First-principles data

PbReO4Cl (Pmn2_1, orthorhombic); DFT-r2SCAN; highest polar longitudinal frequency: 1007 cm-1